First-principles data

1. monoclinic PdBa6S5 (C2/m, No. 12), temp. 600 K: r²SCAN+rVV10 lattice thermal conductivity κL 2.0 W m⁻¹ K⁻¹, κ_lat without phonon-isotope scattering 2.0 W m⁻¹ K⁻¹, lattice thermal conductivity at a grain size of 100 nm 1.3 W m⁻¹ K⁻¹, thermal diffusivity due to phonons 1.6 mm²/s, isochoric heat capacity per unit volume 1.25 MJ/(m³ K), heat-capacity-weighted anharmonic linewidth (% of frequency) 4.9